DFT results

hexagonal Fe3Ge was studied in MACE-MPA-0 (machine-learned potential), where its unit cell volume (8 atoms) equals 96.68 Å³. Within LDA, wurtzite aluminium antimonide [P63mc] is found to have a unit cell volume of 115.1 Å³ and a number of atoms in the cell of 4. Ta2NbSi6 [C222] was studied in PBE, where its unit cell volume (Z = 2) equals 264.2 Å³ and its volume per atom equals 14.68 Å³. cubic strontium difluoride [Fm-3m] was studied in PBEsol, where its unit cell volume equals 191.8 Å³, its number of formula units Z equals 4 and its volume per atom equals 15.99 Å³. cubic SrTiO3 [Pm-3m] was studied in PBE, where its unit cell volume (5 atoms) equals 61.55 Å³. Within PBEsol, LiInMn2Sn2 [Imma] is found to have a unit cell volume of 451.1 Å³ and a number of atoms in the cell of 24. LaPd2BiSb [P4/nmm] was studied in r2SCAN, where its unit cell volume (Z = 2) equals 239.4 Å³. AlIn3Sb2As2 [Cmm2] was studied in PBEsol, where its unit cell volume equals 478.8 Å³, its number of formula units Z equals 2 and its volume per atom equals 29.92 Å³. Within PBE+D3, cubic Cs2KMnF6 is found to have a unit cell volume (Z = 4) of 756.8 Å³. Sb2AsTe2 [C2/m] was studied in r2SCAN+D4, where its unit cell volume equals 617.0 Å³ and its number of formula units Z equals 4. Within PBEsol, La3SnN [Imm2] is found to have a unit cell volume (Z = 2) of 273.7 Å³. NbRu5 [Cmmm] was studied in r2SCAN, where its unit cell volume equals 171.2 Å³ and its number of formula units Z equals 2. Within r2SCAN, ZrCr3 [R-3m] is found to have a unit cell volume (hexagonal axes, 36 atoms) of 586.8 Å³ and a volume per atom of 16.30 Å³. Y2ZnPtO6 [C2/m] was studied in MACE-MPA-0 (machine-learned potential), where its unit cell volume equals 248.4 Å³, its number of formula units Z equals 2 and its volume per atom equals 12.42 Å³. wurtzite zinc monosulfide was studied in PET-MAD-S 1.6 (machine-learned potential), where its unit cell volume equals 78.43 Å³ and its number of formula units Z equals 2. Within PBE, rock-salt silver monoiodide is found to have a unit cell volume (8 atoms) of 233.3 Å³ and a volume per atom of 29.16 Å³.